Simulation summary

xenotime YPO4 in I41/amd
functional: revPBE+D3
volume of the unit cell: 288.5 Å³
number of atoms in the cell: 24
volume per atom: 12.02 Å³

AgBeAlTe3 in #4
functional: r2SCAN+rVV10
volume of the unit cell: 329.4 Å³
number of atoms in the cell: 12
volume per atom: 27.45 Å³

CoPt2NiGe4 in Pm
functional: r2SCAN meta-GGA
volume of the unit cell: 117.7 Å³
number of atoms in the cell: 8
volume per atom: 14.71 Å³

NiWO4 in P2/c
functional: vdW-DF2
volume of the unit cell: 138.0 Å³
number of atoms in the cell: 12

1T-Li2NiO2
functional: r2SCAN+U
volume of the unit cell (5 atoms): 41.55 Å³

ScPt2Ag in #123
functional: r2SCAN meta-GGA
volume of the unit cell: 67.28 Å³
number of atoms in the cell: 4
volume per atom: 16.82 Å³

C8H6Te2 in #14
functional: CHGNet 0.3.0+D3(BJ) (machine-learned potential)
volume of the unit cell: 417.3 Å³
number of atoms in the cell: 32

HfZrN2 in #123
functional: PET-MAD-S 1.6 (machine-learned potential)
volume of the unit cell: 47.57 Å³
number of formula units Z: 1

molybdenum diphosphide in #194
functional: GGA-PBE
volume of the unit cell (6 atoms): 99.38 Å³

NaSr2Ta3O10 in #123
functional: SevenNet-l3i5+D3(BJ) (machine-learned potential)
volume of the unit cell (Z = 1): 234.9 Å³

La2GaSbTe6 in #8
functional: HSE06+D3(BJ)
remark: doubtful: this method may have relaxed the cell to another structure than the given one
volume of the unit cell (20 atoms): 675.0 Å³

Rb2FeGaSe4 in #70
functional: r2SCAN+rVV10
volume of the unit cell: 1944 Å³
number of atoms in the cell: 64
volume per atom: 30.37 Å³